Simulation summary

crystal & symmetry & theory & result \\
\hline
RhIrPd & Pmmn & r2SCAN meta-GGA & main component V$_{zz}$ of the EFG tensor at Rh -0.79 ×10²¹ V/m²; (V$_{xx}$ − V$_{yy}$)/V$_{zz}$ at the Rh site 0.52; main component V$_{zz}$ of the EFG tensor at Pd 1.70 ×10²¹ V/m²; (V$_{xx}$ − V$_{yy}$)/V$_{zz}$ at the Pd site 0.43; abs(C$_{Q}$) for Pd 27.2 MHz; highest pure quadrupole resonance frequency of palladium 7.89 MHz \\
Sc2IrSi & P21/m & r2SCAN meta-GGA & main component V$_{zz}$ of the EFG tensor at Si 3.14 ×10²¹ V/m²; (V$_{xx}$ − V$_{yy}$)/V$_{zz}$ at the Si site 0.13 \\
Li$_{2}$BaSrAsP & P3m1 & r2SCAN meta-GGA & main component V$_{zz}$ of the EFG tensor at Ba -5.38 ×10²¹ V/m²; (V$_{xx}$ − V$_{yy}$)/V$_{zz}$ at the Ba site 0.00; abs(C$_{Q}$) for Ba 30.7 MHz; highest pure quadrupole resonance frequency of barium 15.3 MHz; main component V$_{zz}$ of the EFG tensor at Sr -0.75 ×10²¹ V/m²; (V$_{xx}$ − V$_{yy}$)/V$_{zz}$ at the Sr site 0.00 \\
Sc$_{3}$Pd$_{2}$Zn$_{9}$ & Immm & r2SCAN meta-GGA & main component V$_{zz}$ of the EFG tensor at Pd 3.49 ×10²¹ V/m²; (V$_{xx}$ − V$_{yy}$)/V$_{zz}$ at the Pd site 1; abs(C$_{Q}$) for Pd 55.7 MHz; highest pure quadrupole resonance frequency of palladium 14.7 MHz \\
BiAuSe & P3m1 & r²SCAN+rVV10 & main component V$_{zz}$ of the EFG tensor at Bi 5.52 ×10²¹ V/m²; (V$_{xx}$ − V$_{yy}$)/V$_{zz}$ at the Bi site 0.00; abs(C$_{Q}$) for Bi 56.3 MHz; highest pure quadrupole resonance frequency of bismuth 9.38 MHz; main component V$_{zz}$ of the EFG tensor at Se 4.52 ×10²¹ V/m²; (V$_{xx}$ − V$_{yy}$)/V$_{zz}$ at the Se site 0.00 \\
LaAgInGa$_{2}$ & I$\bar{4}$m2 & r2SCAN meta-GGA & main component V$_{zz}$ of the EFG tensor at La 5.43 ×10²¹ V/m²; (V$_{xx}$ − V$_{yy}$)/V$_{zz}$ at the La site 0.00; abs(C$_{Q}$) for La 27.1 MHz; highest pure quadrupole resonance frequency of lanthanum 5.80 MHz; main component V$_{zz}$ of the EFG tensor at Ag -5.84 ×10²¹ V/m²; (V$_{xx}$ − V$_{yy}$)/V$_{zz}$ at the Ag site 0.00 \\
GeB2O5 & P1 & r²SCAN+rVV10 & main component V$_{zz}$ of the EFG tensor at Ge -5.80 ×10²¹ V/m²; (V$_{xx}$ − V$_{yy}$)/V$_{zz}$ at the Ge site 0.88; abs(C$_{Q}$) for Ge 27.5 MHz; highest pure quadrupole resonance frequency of germanium 4.28 MHz \\
ScHf$_{4}$Co$_{5}$ & P4/mmm & r2SCAN meta-GGA & main component V$_{zz}$ of the EFG tensor at Sc -0.72 ×10²¹ V/m²; (V$_{xx}$ − V$_{yy}$)/V$_{zz}$ at the Sc site 0.00; abs(C$_{Q}$) for Sc 3.85 MHz; highest pure quadrupole resonance frequency of scandium 0.825 MHz \\
Pt2ZrIn & P63/mmc & r2SCAN meta-GGA & main component V$_{zz}$ of the EFG tensor at Zr -8.56 ×10²¹ V/m²; (V$_{xx}$ − V$_{yy}$)/V$_{zz}$ at the Zr site 0.00; abs(C$_{Q}$) for Zr 36.4 MHz; highest pure quadrupole resonance frequency of zirconium 10.9 MHz; main component V$_{zz}$ of the EFG tensor at In 21.2 ×10²¹ V/m²; (V$_{xx}$ − V$_{yy}$)/V$_{zz}$ at the In site 0.00 \\
CaFe$_{2}$Br$_{8}$ & C2/m & r²SCAN+U+rVV10 & main component V$_{zz}$ of the EFG tensor at Ca -0.89 ×10²¹ V/m²; (V$_{xx}$ − V$_{yy}$)/V$_{zz}$ at the Ca site 0.36; abs(C$_{Q}$) for Ca 0.881 MHz; highest pure quadrupole resonance frequency of calcium 0.186 MHz; main component V$_{zz}$ of the EFG tensor at Fe -3.97 ×10²¹ V/m²; (V$_{xx}$ − V$_{yy}$)/V$_{zz}$ at the Fe site 0.44 \\
CsPbPS$_{4}$ & Pnma & r²SCAN+rVV10 & main component V$_{zz}$ of the EFG tensor at P 0.66 ×10²¹ V/m²; (V$_{xx}$ − V$_{yy}$)/V$_{zz}$ at the P site 0.91 \\
Fe2NiIr6 & P42/mnm & r2SCAN meta-GGA & main component V$_{zz}$ of the EFG tensor at Fe -1.56 ×10²¹ V/m²; (V$_{xx}$ − V$_{yy}$)/V$_{zz}$ at the Fe site 0.05; main component V$_{zz}$ of the EFG tensor at Ni -1.74 ×10²¹ V/m²; (V$_{xx}$ − V$_{yy}$)/V$_{zz}$ at the Ni site 0.85; abs(C$_{Q}$) for Ni 6.82 MHz; highest pure quadrupole resonance frequency of nickel 3.80 MHz \\
BaYAlTe$_{4}$ & P2$_{1}$/m & r²SCAN+rVV10 & main component V$_{zz}$ of the EFG tensor at Ba -5.13 ×10²¹ V/m²; (V$_{xx}$ − V$_{yy}$)/V$_{zz}$ at the Ba site 0.03; abs(C$_{Q}$) for Ba 29.3 MHz; highest pure quadrupole resonance frequency of barium 14.6 MHz; main component V$_{zz}$ of the EFG tensor at Y 5.86 ×10²¹ V/m²; (V$_{xx}$ − V$_{yy}$)/V$_{zz}$ at the Y site 0.97 \\
BaSrBi$_{4}$ & Pm & r²SCAN+rVV10 & main component V$_{zz}$ of the EFG tensor at Ba 3.38 ×10²¹ V/m²; (V$_{xx}$ − V$_{yy}$)/V$_{zz}$ at the Ba site 0.18; abs(C$_{Q}$) for Ba 19.3 MHz; highest pure quadrupole resonance frequency of barium 9.70 MHz; main component V$_{zz}$ of the EFG tensor at Sr 1.53 ×10²¹ V/m²; (V$_{xx}$ − V$_{yy}$)/V$_{zz}$ at the Sr site 0.34 \\
Na$_{3}$Ca$_{2}$PaTe$_{6}$ & C2/m & r²SCAN+rVV10 & main component V$_{zz}$ of the EFG tensor at Ca 0.20 ×10²¹ V/m²; (V$_{xx}$ − V$_{yy}$)/V$_{zz}$ at the Ca site 0.14; abs(C$_{Q}$) for Ca 0.200 MHz; highest pure quadrupole resonance frequency of calcium 0.043 MHz; main component V$_{zz}$ of the EFG tensor at Pa -1.77 ×10²¹ V/m²; (V$_{xx}$ − V$_{yy}$)/V$_{zz}$ at the Pa site 0.46 \\
Pd2Ag4Au3 & C2/m & r2SCAN meta-GGA & main component V$_{zz}$ of the EFG tensor at Pd 1.29 ×10²¹ V/m²; (V$_{xx}$ − V$_{yy}$)/V$_{zz}$ at the Pd site 0.67; abs(C$_{Q}$) for Pd 20.6 MHz; highest pure quadrupole resonance frequency of palladium 5.76 MHz \\
Zr$_{4}$NiZn & I422 & r2SCAN meta-GGA & main component V$_{zz}$ of the EFG tensor at Zr -8.40 ×10²¹ V/m²; (V$_{xx}$ − V$_{yy}$)/V$_{zz}$ at the Zr site 0.04; abs(C$_{Q}$) for Zr 35.7 MHz; highest pure quadrupole resonance frequency of zirconium 10.7 MHz; main component V$_{zz}$ of the EFG tensor at Ni 0.33 ×10²¹ V/m²; (V$_{xx}$ − V$_{yy}$)/V$_{zz}$ at the Ni site 0.00 \\
TlAgPuCl$_{6}$ & P$\bar{3}$1c & r²SCAN+U & main component V$_{zz}$ of the EFG tensor at Tl -3.26 ×10²¹ V/m²; (V$_{xx}$ − V$_{yy}$)/V$_{zz}$ at the Tl site 0.25; main component V$_{zz}$ of the EFG tensor at Ag 1.16 ×10²¹ V/m²; (V$_{xx}$ − V$_{yy}$)/V$_{zz}$ at the Ag site 0.14; main component V$_{zz}$ of the EFG tensor at Cl -5.80 ×10²¹ V/m²; (V$_{xx}$ − V$_{yy}$)/V$_{zz}$ at the Cl site 0.79 \\
VMo$_{14}$Cr & P4/mmm & r2SCAN meta-GGA & main component V$_{zz}$ of the EFG tensor at V -0.17 ×10²¹ V/m²; (V$_{xx}$ − V$_{yy}$)/V$_{zz}$ at the V site 0.00; abs(C$_{Q}$) for V 0.208 MHz; highest pure quadrupole resonance frequency of vanadium 0.045 MHz; main component V$_{zz}$ of the EFG tensor at Cr -0.31 ×10²¹ V/m²; (V$_{xx}$ − V$_{yy}$)/V$_{zz}$ at the Cr site 0.00 \\
C8H7KO2Se & P21/c & r²SCAN+rVV10 & main component V$_{zz}$ of the EFG tensor at K 1.19 ×10²¹ V/m²; (V$_{xx}$ − V$_{yy}$)/V$_{zz}$ at the K site 0.58; abs(C$_{Q}$) for K 1.74 MHz; highest pure quadrupole resonance frequency of potassium 0.917 MHz; main component V$_{zz}$ of the EFG tensor at Se 41.5 ×10²¹ V/m²; (V$_{xx}$ − V$_{yy}$)/V$_{zz}$ at the Se site 0.70 \\
Zn$_{5}$Ga$_{4}$Al & Pmmn & r2SCAN meta-GGA & main component V$_{zz}$ of the EFG tensor at Al -0.58 ×10²¹ V/m²; (V$_{xx}$ − V$_{yy}$)/V$_{zz}$ at the Al site 0.58; abs(C$_{Q}$) for Al 2.05 MHz; highest pure quadrupole resonance frequency of aluminum 0.581 MHz \\
CsKWF$_{6}$ & P$\bar{3}$1c & r²SCAN+U & main component V$_{zz}$ of the EFG tensor at Cs -0.44 ×10²¹ V/m²; (V$_{xx}$ − V$_{yy}$)/V$_{zz}$ at the Cs site 0.00; abs(C$_{Q}$) for Cs 0.037 MHz; highest pure quadrupole resonance frequency of cesium 0.008 MHz; main component V$_{zz}$ of the EFG tensor at K 1.83 ×10²¹ V/m²; (V$_{xx}$ − V$_{yy}$)/V$_{zz}$ at the K site 0.00 \\
CoTaO4 & C2/m & r²SCAN+U & main component V$_{zz}$ of the EFG tensor at Co 3.92 ×10²¹ V/m²; (V$_{xx}$ − V$_{yy}$)/V$_{zz}$ at the Co site 0.54; abs(C$_{Q}$) for Co 39.8 MHz; highest pure quadrupole resonance frequency of cobalt 8.27 MHz; main component V$_{zz}$ of the EFG tensor at Ta 8.18 ×10²¹ V/m²; (V$_{xx}$ − V$_{yy}$)/V$_{zz}$ at the Ta site 0.76 \\
Cs3Pb2CdBr9 & P-3m1 & r²SCAN+rVV10 & main component V$_{zz}$ of the EFG tensor at Pb -0.51 ×10²¹ V/m²; (V$_{xx}$ − V$_{yy}$)/V$_{zz}$ at the Pb site 0.00; main component V$_{zz}$ of the EFG tensor at Cd 0.035 ×10²¹ V/m²; (V$_{xx}$ − V$_{yy}$)/V$_{zz}$ at the Cd site 0.00 \\